DFT results

r2SCAN gives the rhodium thallium arsenide Rh₂TlAs₂ [P4/nmm] a unit cell volume (10 atoms) of 190.8 Å³.
HSE06 predicts that HfTaIn₄ intermetallic [P4/mmm] has a unit cell volume of 134.1 Å³, a number of atoms in the cell of 6 and a volume per atom of 22.35 Å³.
r2SCAN predicts that the rubidium mercury bromide RbHgBr₃ [Pm-3m] has a unit cell volume of 173.5 Å³ and a number of atoms in the cell of 5.
GFN1-xTB (tight binding) gives W₂S₃Se [Pmm2] a unit cell volume of 209.5 Å³, a number of formula units Z of 2 and a volume per atom of 17.46 Å³.
PET-OMat-S (machine-learned potential) predicts that Zn₃S₂Se [I-4m2] has a unit cell volume (12 atoms) of 255.6 Å³ and a volume per atom of 21.30 Å³.
r2SCAN gives TiNaON [Pbcm] a unit cell volume (16 atoms) of 205.1 Å³.
r2SCAN+rVV10 predicts that the cesium lead gold bromide Cs₆Pb₅AuBr₁₈ [P-1] has a unit cell volume (Z = 2) of 2282 Å³.
r2SCAN predicts that the cobalt indium silicide Co₂In₂Si₃ [P3] has a unit cell volume of 1146 Å³, a number of formula units Z of 10 and a volume per atom of 16.37 Å³.